crystal, space group, theory, remark, total spin moment [μB/formula unit]
monoclinic AgFePd3, "C2/m, monoclinic", PBEsol, "doubtful: the cells may differ in a second way, such as a distortion that only some of them made, so their differences needn't come from the stated change; another spin order may be lower", 3.66
rhombohedral Co5In2Ni, "R3m, rhombohedral", r2SCAN, another spin order may be lower, 9.72